tetragonal ordered Ga₀.₂Al₀.₈P (space group No. 119) by GFN1-xTB (tight binding) → shear modulus (Hill average) 37.41 GPa, Young's modulus (Hill average) 94.61 GPa, elastic constant C11 124.2 GPa, elastic constant C12 27.06 GPa, elastic constant C13 50.00 GPa, elastic constant C33 99.97 GPa
Pt3SSe2Te3 (space group Cm) by r2SCAN+rVV10 → density of states within about 0.4 eV of the Fermi level 0.279 states/eV per atom
hexagonal LaSc₅Al₃ (space group No. 193) by r²SCAN → colour CIELAB (L*) 75, colour CIELAB (a*) 1, colour CIELAB (b*) -2, colour CIELAB (C*) 2
CoGa(BO3)2 (space group R-3) by r2SCAN+U → electron mass (in the ab plane) 6.7 m_e, electron mass (along c) 6.0 m_e
hexagonal BN, pair made of a magnesium-for-boron substitution and a carbon-for-nitrogen substitution by r²SCAN → binding energy (positive if they attract) (C_N(0) + Mg_B(+1) → C_N–Mg_B(+1)) 0.82 eV, binding energy (positive if they attract) (C_N(0) + Mg_B(0) → C_N–Mg_B(0)) 1.00 eV
tetragonal ordered In₀.₂Ga₀.₄Al₀.₄As (space group No. 119) by HSE06 → lowest optical phonon at the zone centre (negative if imaginary) 55.05 cm⁻¹
shandite-type Co₃InSnS₂, vacant cobalt site by r2SCAN with HSE06 band edges (remark: further charges may be stable) → emission width at 300 K (hole capture at charge -1) 0.19 eV
monoclinic Rb₂HgPoS (space group No. 11) by r2SCAN+rVV10 → electrons per atom (filled shells, S 3p) 5.2, band centre from the valence band top (filled shells, S 3p) -1.24 eV
chernovite-(Y) (YAsO₄), chlorine-for-oxygen substitution by r2SCAN with HSE06 band edges (remark: further charges may be stable) → transition level above valence band (+1/-1) 3.58 eV, transition level below conduction band (+1/-1) 2.53 eV
CuAu-ordered In₀.₅Ga₀.₅Sb (space group No. 115) by r2SCANh → net magnetic moment 0.00 μB/atom
hexagonal BaPb₃O₄ (space group No. 190) by r²SCAN → nearest neighbours (Pb–O) 2.19 Å, nearest neighbours (Ba–O) 2.88 Å
quadruple perovskite TmCu3Fe4O12 (space group Im-3) by r2SCAN+U → mean electron effective mass 13.00 m_e
triclinic C₁₁H₁₃NO₄ (space group No. 2) by r2SCAN+rVV10 → mean Bader basin volume (C) 8.7 Å³, mean Bader basin volume (H) 5.9 Å³, mean Bader basin volume (O) 15.6 Å³, mean Bader basin volume (N) 13.0 Å³
orthorhombic Sc₂Mn₃Fe (space group No. 63) by r²SCAN → shear modulus 59.9 GPa, Young's modulus 142 GPa, Poisson ratio 0.19, density 5.38 g/cm³, hydrostatic bulk modulus 76.1 GPa, universal anisotropy index 0.09
rhombohedral Zn₃TeO₆ (space group No. 146) by r²SCAN → elastic constant (C11) 290 GPa, elastic constant (C12) 159 GPa, elastic constant (C13) 103 GPa, elastic constant (C33) 241 GPa, elastic constant (C44) 38.5 GPa, elastic constant (C14) 17.5 GPa
rhombohedral ordered Al₀.₁₂₅Sc₀.₈₇₅N (space group No. 166) by SevenNet-0 (machine-learned potential) → bulk modulus 193 GPa
orthorhombic CuIrO₄ (space group No. 65) by r²SCAN → log moment slope with log volume -0.21, hydrostatic bulk modulus 206 GPa
hexagonal K₃Bi (space group No. 185) by r2SCAN+rVV10 → mean Bader basin volume (K) 28.7 Å³, mean Bader basin volume (Bi) 88.8 Å³
cubic Rb₄KHg₃F₁₂ (space group No. 229) by r²SCAN → states at the Fermi level 0.29 per eV per atom
monoclinic La₄CO₂S (space group No. 10) by r²SCAN → field gradient Vzz (C) 0.38 ×10²¹ V/m², field gradient's asymmetry (C) 0.12, field gradient Vzz (S) 0.91 ×10²¹ V/m², field gradient's asymmetry (S) 0.84, quadrupole coupling size (S) 1.53 MHz, highest NQR line (S) 0.851 MHz
rhombohedral Be₃Nb (space group No. 166), hafnium-for-niobium substitution (16-fold site), 1 of 12 replaced by AM05 (remark: doubtful: it includes the strain energy of another functional's geometry) → substitution energy 0.44 eV
tetragonal BaSrCa₂P₂O (space group No. 107) by r²SCAN → hole mass (harmonic mean over directions) 0.362 m_e
hexagonal Mn₄InGeC₂ (space group No. 187) by r²SCAN → electrons per atom (filled shells, Mn 3d) 5.7, band centre from the Fermi level (filled shells, Mn 3d) -2.67 eV, electrons per atom (filled shells, In 5s) 1.1, band centre from the Fermi level (filled shells, In 5s) -6.14 eV, electrons per atom (filled shells, In 5p) 2.3, band centre from the Fermi level (filled shells, In 5p) -3.80 eV
tetragonal LiRhBi (space group No. 129) by r²SCAN → formation energy -0.41 eV/atom